Calculated properties

tetragonal ZrO₂, iron interstitial, in the growth that favours it most | r2SCAN with HSE06 band edges (remark: further charges may be stable) | formation energy with Fermi level at valence band top (charge +4) -8.14 eV | formation energy with Fermi level at valence band top (charge +3) -6.01 eV | formation energy with Fermi level at valence band top (charge +2) -3.40 eV | formation energy with Fermi level at valence band top (charge +1) -0.43 eV | formation energy with Fermi level at valence band top (charge 0) 4.40 eV
NbO2F (space group I-4) | r2SCAN | formation energy -3.06 eV/atom